* C₂GeSi₃ in No. 31: PBEsol unit cell volume (12 atoms) 153.6 Å³
* Au₂CdGeSe₂Te₂ in No. 5: LDA unit cell volume 414.6 Å³, number of atoms in the cell 16
* In₂ZnZr₃ in No. 123: HSEsol unit cell volume (6 atoms) 120.6 Å³, volume per atom 20.10 Å³
* La3RuBi in Pnma: r2SCAN+rVV10 unit cell volume (20 atoms) 617.0 Å³, volume per atom 30.85 Å³
* caesium hexafluorobromate (CsBrF₆) in No. 148: PET-OMat-S (machine-learned potential) unit cell volume (hexagonal axes) 469.7 Å³, number of atoms in the cell 24, volume per atom 19.57 Å³
* stannite-type CuMn2InSe4 in I-42m: PBEsol unit cell volume 375.3 Å³, number of atoms in the cell 16, volume per atom 23.46 Å³
* LaSSb in No. 129: PBEsol unit cell volume 152.9 Å³, number of atoms in the cell 6
* B₃C₁₃Li₂ in No. 187: r²SCAN unit cell volume (Z = 1) 170.5 Å³
* N₅Ta₄ in No. 87: r²SCAN unit cell volume 200.9 Å³, number of atoms in the cell 18, volume per atom 11.16 Å³
* trizinc diarsenide (Zn₃As₂) in No. 137: OFR2 unit cell volume 796.0 Å³, number of atoms in the cell 40
* wurtz-kesterite CoLi₂S₄Sn: r²SCAN unit cell volume (16 atoms) 339.4 Å³
* Ag₄Cu₅ in No. 139: r²SCAN unit cell volume 252.9 Å³, number of formula units Z 2
* B₂Ga₃N₅ in No. 119: r²SCAN unit cell volume 180.0 Å³, number of formula units Z 2
* AlInN₂ in No. 156: PBE unit cell volume 53.02 Å³, number of formula units Z 1, volume per atom 13.26 Å³
* chalcopyrite GaInP₂ in No. 122: PBEsol unit cell volume (16 atoms) 361.3 Å³
* purple plague (AuAl₂) in No. 225: LAK unit cell volume (Z = 4) 220.4 Å³
* Be₄C₂NSc in No. 11: r²SCAN unit cell volume 126.9 Å³, number of formula units Z 2, volume per atom 7.930 Å³
* As₂OSSe in No. 1: r2SCAN+D3(BJ) unit cell volume (10 atoms) 215.7 Å³, volume per atom 21.57 Å³
* In₃Ti₄ in No. 191: MS0 unit cell volume (7 atoms) 132.9 Å³
* Zn5S2SeTe2 in I-4m2: AM05+U unit cell volume (20 atoms) 458.8 Å³, volume per atom 22.94 Å³
* Ru2FeSn in Fm-3m: PBEsol unit cell volume (Z = 4) 232.4 Å³, volume per atom 14.53 Å³
* MoSi₄Zr₃ in No. 6: PBE unit cell volume 134.5 Å³, number of atoms in the cell 8
* Ca₂SrZn₉ in No. 166: HSE06 unit cell volume (hexagonal axes, 36 atoms) 714.6 Å³, volume per atom 19.85 Å³
* potassium niobium oxide (KNbO₃) in No. 221: MS2 unit cell volume 63.75 Å³, number of atoms in the cell 5
* Au₂LaSi₂ in No. 69: PET-OMat-S (machine-learned potential) unit cell volume (20 atoms) 395.6 Å³
* OsP₄Ru in No. 10: OFR2 unit cell volume (Z = 1) 87.80 Å³
* NiRhW₆ in No. 200: MS-B86bl unit cell volume 119.7 Å³, number of atoms in the cell 8, volume per atom 14.96 Å³
* CoNi₂Si₆ in No. 139: PET-OMAD-S (machine-learned potential) unit cell volume 229.8 Å³, number of formula units Z 2
* AgAl₄CuNi₂ in No. 25: r²SCAN unit cell volume (Z = 1) 107.2 Å³
* O₈P₂SnTc in No. 12: r²SCAN unit cell volume 313.0 Å³, number of atoms in the cell 24
* elpasolite Br₆Cs₂NaY: PBEsol unit cell volume (40 atoms) 1415 Å³
* AgInPbS₃ in No. 8: SCAN+rVV10 unit cell volume 317.1 Å³, number of atoms in the cell 12